Calculated properties

G0W0@r2SCAN gives AgInGeSe₄ (space group I4̄) a G0W0 Fermi surface complexity factor for electrons of 0.9, a G₀W₀ conduction-band effective mass in the light-mass direction of 0.17 m₀, a me* (G0W0, heaviest direction) of 0.18 m₀, an assured electron complexity factor (G0W0) of 0.9 and an assured electron density-of-states effective mass (G0W0) of 0.16 m₀.